Computed values

compound, symmetry, functional, volume of the unit cell (32 atoms) [Å³]
Ti2Nb2Re2HgBi, Cmcm, r2SCAN, 606.7